TaCu2Al [Cmmm] was studied in MACE-MPA-0 (machine-learned potential), where its cell volume V (Z = 2) equals 110.5 Å³.
Within GGA-PBEsol, Cd5Mg3S7Te [Cm] is found to have a cell volume V of 799.0 Å³ and a number of formula units Z of 2.